GGA-PBE gives spodumene (LiAlSi₂O₆) a unit-cell volume of 402.5 Å³ and a number of atoms in the cell of 40.
SevenNet-l3i5+D3(BJ) (machine-learned potential) gives SbNO₂Cl₆ [Cmmm] a unit-cell volume of 481.3 Å³ and a number of atoms in the cell of 20.
r²SCAN gives CsY₂Ru₆Ge₄As₂ [I4/mmm] a unit-cell volume of 603.0 Å³ and a number of atoms in the cell of 30.
r²SCAN gives Co₂Al₅ [P6₃/mmc] a unit-cell volume (Z = 4) of 377.4 Å³.
PET-OMAD-S+D3(BJ) (machine-learned potential) predicts that In5P3As2 [I-4m2] has a unit-cell volume of 514.6 Å³ and a number of formula units Z of 2.
r²SCAN predicts that VW3Rh8 [C2/m] has a unit-cell volume (Z = 2) of 341.5 Å³.
PET-OMAD-S (machine-learned potential) predicts that RbGaCuAs₂ [P4̄m2] has a unit-cell volume (Z = 1) of 128.8 Å³ and a volume per atom of 25.77 Å³.
GGA-PBEsol predicts that RbCsCaH4 [I4mm] has a unit-cell volume of 300.5 Å³ and a number of atoms in the cell of 14.